Formula; Symmetry; Theory; Remark; Result
Ni5Al7; Amm2; r2SCAN; -; "volume of the unit cell 306.7 Å³; number of atoms in the cell 24"
monoclinic OsNa2Rb3O6; C2/m; r2SCAN; -; "volume of the unit cell (Z = 2) 373.9 Å³; volume per atom 15.58 Å³"
tetragonal HgFe2Y3; P4/mmm; r2SCAN; "not the ground state; doubtful: it relaxed to a cell whose proportions differ from the given one's by over 8%"; volume of the unit cell (Z = 1) 136.1 Å³
orthorhombic Pb4SrBaO6; Amm2; SevenNet-l3i5 (machine-learned potential); -; "volume of the unit cell 537.6 Å³; number of formula units Z 2"
triclinic Pt2Ni6Sb; P-1; r2SCAN; -; volume of the unit cell (Z = 1) 113.8 Å³
monoclinic ordered Al0.5In0.5B4P3Sb2; Pm; r²SCAN+rVV10; -; "volume of the unit cell 325.9 Å³; number of atoms in the cell 20"
rock-salt PbTe; Fm-3m; PBE; -; volume of the unit cell (8 atoms) 282.4 Å³
tetragonal VNa3O4; I-42m; r2SCAN; -; "volume of the unit cell (16 atoms) 235.5 Å³; volume per atom 14.72 Å³"